DFT results

Q: What does EAM (force field) give for AlMo2 (space group P-3m1, trigonal)?
A: The G_VRH is 58.70 GPa, the E_VRH is 155.2 GPa, the elastic stiffness coefficient c11 is 235.8 GPa, the elastic stiffness coefficient c12 is 108.4 GPa, the elastic stiffness coefficient c13 is 95.43 GPa and the elastic stiffness coefficient c33 is 235.4 GPa.

Q: What does r2SCAN give for SrAlH5 (space group Pbcm) (at 600 K)?
A: The a-axis phonon thermal conductivity κph is 1.8 W m-1 K-1, the κph ∥ b is 2.4 W m-1 K-1 and the κ_lat (c axis) is 3.0 W m-1 K-1.

Task: estimate the r2SCAN+U result for CoTiTeO6 (space group P-31c).
Answer: volume per atom 11.1 A^3/atom

Q: What does r2SCAN give for K2EuWO4(PO4) (space group Ibca)?
A: The Nv at 300 K is 5.8e+20 cm⁻³, the VB1–VB2 splitting in the spin channel of the VBM is 0.00 eV and the energy distance to the opposite-spin VBM is 0.36 eV.

Q: What does r2SCAN give for Zn2Na2O3 (space group P43212, tetragonal)?
A: The specific heat cv at 298 K is 0.656 J/(g K).

Task: estimate the r2SCAN+SOC result for GaCuCoSc (space group F-43m, cubic).
Answer: orbital moment per Co atom (M ∥ c) 0.059 Bohr magnetons, orbital moment per Cu atom (M ∥ c) 0.003 Bohr magnetons, m_orb(Co) for M ∥ a 0.060 Bohr magnetons and m_orb(Cu) for M ∥ a 0.000 Bohr magnetons

Task: estimate the HSE06 result for Ca on Zr's site next to Sc on Zr's site in monoclinic ZrO2 (space group P21/c).
Answer: M_tot (q = -3) 0 Bohr magnetons

Q: What does r2SCAN give for body-centered tetragonal niobium dioxide (space group I41/a, tetragonal)?
A: The linear thermal expansion coefficient αa at 300 K is 1.4 ppm/K, the b-axis CTE at 300 K is 1.4 ppm/K and the αc(300 K) is 3.5 ppm/K.

Task: estimate the r2SCAN result for AgY2P2O (space group C2/m, monoclinic).
Answer: elastic constant C46 -25.6 GPa

Task: estimate the r2SCAN+rVV10 result for InZnAgTe3(011) (space group C2221, orthorhombic).
Answer: specific surface energy 0.40 J/m^2

Task: estimate the r2SCAN+rVV10 result for AsBr5Cl6 (space group P-1, triclinic).
Answer: volume per atom 28.6 A^3/atom

Task: estimate the rVV10 result for C32H34N2O2S2 (space group P-1, triclinic) (under 3 GPa pressure) (remark: doubtful).
Answer: directionally averaged hole effective mass (harmonic mean) 7.001 m_0